DFT results

## Sb3Te [Cmcm]
r²SCAN+rVV10 results
volume of the unit cell (Z = 4): 489.9 Å³

## LaTlSeTe [R3m]
BLYP results
volume of the unit cell (hexagonal axes): 461.4 Å³
number of formula units Z: 3

## La6Ge2SiTe3 [C2/m]
r²SCAN+rVV10 results
volume of the unit cell (Z = 2): 780.5 Å³

## BeAg2TiS4 [I-42m]
MS1 results
volume of the unit cell (16 atoms): 325.8 Å³